Simulation summary

With HSE06, we obtain for Fe$_{2}$CuAl$_{3}$ (P4/mmm, tetragonal) (uniaxial strain ε = +1.5% along [110]) (remark: doubtful: a missing or small moment may come from starting with too little spin, or none) a net spin moment of 0.00 μB/atom. With HSE06, we obtain for LiTaPt2 (P4/mmm) (remark: doubtful) a mean carrier speed at the Fermi energy of 8.667 10⁵ m/s. Calculations on Gd$_{3}$AlCrS$_{7}$ (P1, triclinic) with r²SCAN yield an average Bader charge of Gd of 1.96 e, an average Bader charge of Al of 2.36 e, an average Bader charge of Cr of 1.19 e and an average Bader charge of S of -1.34 e. Calculations on the interface between Fe(110) and CaZrO$_{3}$(001) with r2SCAN+rVV10 with HSE06 band edges yield an electron barrier height of 1.43 eV. With HSE06, we obtain for interstitial Mo in 2H-WSe$_{2}$ (remark: further charges may be stable) a mean phonon energy ħω for hole capture at q = +1 of 20 meV. With r²SCAN, we obtain for Ti$_{5}$Bi (Cmmm, orthorhombic) a modulus of elasticity in shear of 45.0 GPa, an elastic modulus (E) of 117 GPa, a transverse contraction ratio of 0.31, a D$_{calc}$ of 6.68 g/cc, a B of 101 GPa and an A$_{U}$ of 3.5. With HSE06, we obtain for Ac$_{2}$ScVO$_{6}$ (P2$_{1}$/c, monoclinic) a computed electronic band gap of 2.77 eV. With HSE06, we obtain for warwickite-type MgInO(BO$_{3}$) a computed electronic band gap of 4.45 eV. With PBEsol + spin-orbit coupling, we obtain for Li$_{2}$AgPb (F$\bar{4}$3m, cubic) a v$_{F}$,rms of 0.91 ×10⁶ m/s, a ħω_ln of 8.2 meV, an Allen–Dynes root-mean-square phonon frequency ω$_{2}$ of 17 meV, an electron-phonon coupling constant λ times mean square phonon energy of 140 meV², a phonon energy ħω where cumulative λ(ω) reaches λ/2 of 5.9 meV and a maximum phonon energy of 41 meV. With PET-MAD-S 1.6 (machine-learned potential), we obtain for Sc$_{8}$PdCu$_{2}$ (C2/m, monoclinic) a shear modulus (VRH average) of 32.71 GPa, a VRH-averaged elastic modulus E of 84.59 GPa, a VRH Poisson's ratio of 0.293, a longitudinal wave speed c$_{L}$ in a polycrystal of 5.064 km/s, a polycrystalline transverse sound velocity of 2.740 km/s and a Θ$_{D}$ (elastic) of 332.3 K. With Boltzmann equation in r2SCAN, we obtain for Cd$_{2}$AsI (I$\bar{4}$2d, tetragonal) (temperature: 300) a mean phonon thermal conductivity at room temperature calculated with the r2SCAN functional of 0.60 W/(m·K), a lattice contribution to the thermal conductivity along the least conducting axis at room temperature, calculated by solving the BTE with the r²SCAN functional of 0.58 W/(m·K), an anisotropy factor κ$_{lat}$(max)/κ$_{lat}$(min) at room temperature from the BTE with the r2SCAN meta-GGA of 1.06, a r2SCAN BTE mode-averaged phonon linewidth normalized by frequency at room temperature of 7.25 % and a relative coherence contribution to the lattice thermal conductivity at room temperature (BTE, r2SCAN) of 19.76 %. With r2SCAN+U, we obtain for Bi$_{2}$NiInO$_{6}$ (Pc, monoclinic) an In 5s electron count per atom (filled states) of 0.5, an occupied In 5s band center relative to the valence band maximum of -5.73 eV, an In 5p electron count per atom (filled states) of 0.7, an occupied In 5p band center relative to the valence band maximum of -4.14 eV, an O 2p electron count per atom (filled states) of 5.0 and an occupied O 2p band center relative to the valence band maximum of -2.94 eV. With HSE06 + spin-orbit coupling, we obtain for electrons in Ta3S2 (Aem2) a Seebeck coefficient at room temperature and a carrier concentration of 1e+18 cm⁻³ of 4 uV/K, a Seebeck coefficient at room temperature and a carrier concentration of 1e+19 cm⁻³ of -13 uV/K, a Seebeck coefficient at room temperature and a carrier concentration of 1e+20 cm⁻³ of -88 uV/K and a Seebeck coefficient at room temperature and a carrier concentration of 1e+21 cm⁻³ of -15 uV/K. Calculations on hexagonal close-packed Tc with OFR2 yield a polycrystalline shear modulus G of 140 GPa, an E (polycrystalline average) of 367 GPa, an aggregate Poisson's ratio of 0.310, an elastic tensor component C$_{11}$ of 518 GPa, an elastic tensor component C$_{12}$ of 251 GPa and an elastic tensor component C$_{13}$ of 195 GPa. Experiment gives it a shear modulus of 123 GPa (hcp, polycrystal, 298 K), a Young's modulus of 318 GPa (hcp, polycrystal, 298 K) and a Poisson's ratio of 0.31 (hcp). Calculations on tetragonal Nd$_{2}$MoO$_{6}$ (I4$_{1}$/acd, tetragonal) (at T = 300 K) with r²SCAN yield a lattice thermal conductivity κ$_{L}$ of 3.1 W/(m·K), a lattice thermal conductivity without isotope scattering of 3.2 W/(m·K), a phonon thermal conductivity for a grain size of 100 nm of 2.7 W/(m·K), a thermal diffusivity due to phonons of 1.4 mm²/s, an isochoric volumetric heat capacity of 2.25 MJ/(m³ K) and a C$_{v}$-weighted anharmonic phonon linewidth as % of frequency of 3.0. With HSE06 + spin-orbit coupling, we obtain for free holes in tetragonal MgF$_{2}$ a peak thermoelectric power factor per relaxation time at room temperature of 6.8 ×10¹⁰ W/(m K² s), a peak thermoelectric power factor per relaxation time at 600 K of 19 ×10¹⁰ W/(m K² s) and a peak thermoelectric power factor per relaxation time at 900 K of 33 ×10¹⁰ W/(m K² s). Calculations on KHSe$_{3}$ (P$\bar{1}$, triclinic) with r2SCAN+rVV10 shifted to the HSE06 gap yield a computed absorption onset relative to the band gap of 0.22 eV, an energy at which direct absorption first reaches 10 per micrometre of 2.72 eV, an optical absorption coefficient for vertical transitions at a wavelength of 589 nm of 1.1 per μm and an ideal solar cell efficiency for a 0.5 μm thick absorber with direct absorption only of 18.0 %. With HSE06, we obtain for tetragonal CuRh$_{2}$O$_{4}$ a computed minimum vertical gap between the valence and conduction bands of 1.29 eV. With r2SCAN0, we obtain for Y$_{16}$CoW$_{7}$O$_{48}$ (P1, triclinic) an E$_{f}$ of -3.18 eV atom⁻¹. Calculations on Tl3(B12H12)Cl (R-3m) with r²SCAN yield an electron density-of-states effective mass of 2.0 m_e, an effective density of states for electrons at room temperature of 6.9e+19 cm⁻³, an energy offset of the second conduction band from the first of 0.26 eV, a valence-band hole effective mass of 2.0 m_e, a hole DOS effective mass of 6.3 m_e and a valence-band effective DOS at room temperature of 4e+20 cm⁻³. Calculations on Pd$_{2}$Cu (I4/mmm, tetragonal) (lattice parameters set to Au$_{2}$Cu values) with EAM (force field) yield a min. optical phonon freq. at Γ (imag. as negative) of 91.14 cm⁻¹. With r2SCAN+U, we obtain for Mn$_{2}$NbO$_{6}$ (P4$_{2}$nm, tetragonal) a V/N of 10.5 Å³ per atom. Calculations on a complex of a Zn atom occupying an In lattice site and a Mo atom occupying an In lattice site in c-In$_{2}$O$_{3}$ with HSE06 yield a net magnetic moment of the defect with charge +2 of 0 μB and a net magnetic moment of the defect with charge +1 of 1 μB. Calculations on NaSbP2S6 (P21/c) with r²SCAN yield a conduction-band effective mass of 1.20 m_e.